Simulation summary

According to PBEsol, HfSnGe2O8 (I-4) (remark: without LO-TO splitting) has a highest-frequency Γ mode without LO–TO splitting of 766 cm^-1.